{"compound": "Li₃PdGa₃Sn₂", "space_group": "P-62m, hexagonal", "method": "PET-MAD-S 1.6 (machine-learned potential)", "cell volume [Å³]": 160.8, "number of formula units Z": 1}
{"compound": "HfNbW₂Si₄", "space_group": "Pmm2, orthorhombic", "method": "PBE", "unit cell volume [Å³]": 127.6, "number of atoms in the cell": 8, "volume per atom [Å³]": 15.96}
{"compound": "Ni₂TaTe₂", "space_group": "C2/m, monoclinic", "method": "r²SCAN+rVV10", "cell volume [Å³]": 389.8, "number of formula units Z": 4}
{"compound": "AgCd₂GaSe₂S₂", "space_group": "Fmm2, orthorhombic", "method": "r2SCAN", "unit-cell volume (32 atoms) [Å³]": 802.1}
{"compound": "Sc5TiW2Zn4", "space_group": "I4mm", "method": "HSE12s", "volume of the conventional unit cell [Å³]": 444.9, "number of formula units Z": 2}
{"compound": "NbMoAl6", "space_group": "P4/mmm", "method": "r2SCAN", "conventional cell volume (8 atoms) [Å³]": 123.0}
{"compound": "L12 ErPt₃", "method": "MACE-MPA-0 (a learned potential that was trained on PBE), at its own relaxed structure and not DFT's", "unit-cell volume [Å³]": 70.32, "number of atoms in the cell": 4}
{"compound": "In3GaP4", "space_group": "P-43m", "method": "PBE+D3", "volume of the conventional unit cell [Å³]": 199.2, "number of formula units Z": 1}